DFT results

compound, symmetry, functional, worst-axis ρ0λ [×10⁻¹⁶ Ω m²]
Y3Zn3Si2, Cmcm, r2SCAN, 37.7